DFT results

* Pb2CdSn2S5 (R-3m): PET-OMat-S (machine-learned potential) unit cell volume (hexagonal axes) 748.1 Å³, number of atoms in the cell 30